Computed values

Sr₂TeI₂ (P3̄m1), ε_biax = -1% in the (0001) plane; r²SCAN+rVV10; elastic strain energy 1.057 meV/atom; average in-plane stress (σ_xx + σ_yy)/2 (tensile > 0) -0.379 GPa
Ba2SiSe3S (P21/m); r²SCAN+rVV10; 44 component of the elastic stiffness tensor in Voigt notation 21.7 GPa; 55 component of the elastic stiffness tensor in Voigt notation 21.0 GPa; 66 component of the elastic stiffness tensor in Voigt notation 6.9 GPa; 15 component of the elastic stiffness tensor in Voigt notation -16.5 GPa; 25 component of the elastic stiffness tensor in Voigt notation 2.3 GPa; 35 component of the elastic stiffness tensor in Voigt notation -0.3 GPa
AgHg₂AlTe₄ (I4̄2m), conduction electrons; HSE06 + spin-orbit coupling; peak relaxation-time-normalized power factor at 300 K 1.9 ×10¹⁰ W/(m K² s); peak relaxation-time-normalized power factor at 600 K 7.0 ×10¹⁰ W/(m K² s); peak relaxation-time-normalized power factor at 900 K 15 ×10¹⁰ W/(m K² s)
Tl₂SmP₂S₇ (C2/c); HSE06 (remark: 4f levels left out); theoretical bandgap energy 3.09 eV